With vdW-DF-C09, we obtain for intermetallic Sr$_{4}$Ca$_{4}$Mg$_{3}$Ag (P1, #1) (pressurized to 2 GPa) (remark: doubtful: the cells may differ in a second way, such as a distortion that only some of them made, so their differences needn't come from the stated change) an electronic density of states near the Fermi level (within about 0.4 eV) of 0.933 states/eV per atom.
With BEEF-vdW, we obtain for intermetallic Hf$_{3}$NbPd$_{8}$ (Immm, #71) an electronic density of states near the Fermi level (within about 0.4 eV) of 0.547 states/eV per atom.
Calculations on Sr$_{2}$GaTe$_{4}$ (strontium gallium telluride) (P2$_{1}$/m, #11) with PBEsol yield an electronic density of states near the Fermi level (within about 0.4 eV) of 0.096 states/eV per atom.
Calculations on a neutral iridium-on-silicon antisite (IrSi) in TaIrSi (tantalum iridium silicide) (Pnma, #62) (cell size N$_{atoms}$ = 24) with BLYP yield an electronic density of states near the Fermi level (within about 0.4 eV) of 0.411 states/eV per atom.
Calculations on a neutral scandium-on-tin antisite (ScSn) (5-fold site) in intermetallic Ba$_{2}$ScPd$_{4}$Sn$_{3}$ (P-4m2, #115) (cell size N$_{atoms}$ = 30) with HSEsol yield an electronic density of states near the Fermi level (within about 0.4 eV) of 0.489 states/eV per atom.
With LDA, we obtain for intermetallic Hf$_{3}$Al (Pmmn, #59) an electronic density of states near the Fermi level (within about 0.4 eV) of 0.836 states/eV per atom.
With r2SCAN, we obtain for gallium-site aluminum (AlGa) in intermetallic Mg$_{3}$Ga (Pmmn, #59) (1 of 8 replaced) (remark: doubtful) an electronic density of states near the Fermi level (within about 0.4 eV) of 0.373 states/eV per atom.
Calculations on In$_{3}$B$_{3}$As$_{4}$Sb$_{2}$ (P3m1, #156) with SCAN yield an electronic density of states near the Fermi level (within about 0.4 eV) of 0.155 states/eV per atom.
Calculations on Co$_{2}$Ni$_{2}$GeSi (P4/mmm, #123) with r2SCAN yield an electronic density of states near the Fermi level (within about 0.4 eV) of 0.766 states/eV per atom.
Calculations on YPt2Ge2 (Cmme) with BEEF-vdW yield an electronic density of states near the Fermi level (within about 0.4 eV) of 0.509 states/eV per atom.
Calculations on H substituting for O in La2BiO2 (I4/mmm) (1 in 10) with vdW-DF3-opt1 yield an electronic density of states near the Fermi level (within about 0.4 eV) of 0.184 states/eV per atom.
With PBEsol, we obtain for aluminum-site germanium (GeAl) in intermetallic MoAl (Fd-3m, #227) (1 of 16 replaced) (remark: doubtful: the average over energy may be far from the value at the Fermi level itself, and can even change the other way) an electronic density of states near the Fermi level (within about 0.4 eV) of 0.360 states/eV per atom.
With rev-vdW-DF2, we obtain for O substituting for N (site 1 of 2) in Mn2N (P-31m) (1 in 9) an electronic density of states near the Fermi level (within about 0.4 eV) of 0.807 states/eV per atom, a spin polarization near the Fermi level of 6.53 %, a net magnetic moment of the simulation cell (spin only) of 38.41 μ_B and a largest on-site spin moment of 2.296 μ_B.
Calculations on intermetallic Sr$_{2}$PtPd$_{3}$ (R-3m, #166) with BEEF-vdW yield an electronic density of states near the Fermi level (within about 0.4 eV) of 0.453 states/eV per atom.
Calculations on a neutral indium vacancy defect (VIn) in In$_{2}$TeSe (R-3m, #166) (cell size N$_{atoms}$ = 28) with LDA yield an electronic density of states near the Fermi level (within about 0.4 eV) of 0.416 states/eV per atom.
With PBEsol, we obtain for NbWZr$_{2}$S$_{8}$ (niobium tungsten zirconium sulfide) (P3m1, #156) (pressurized to 1 GPa) an electronic density of states near the Fermi level (within about 0.4 eV) of 0.360 states/eV per atom.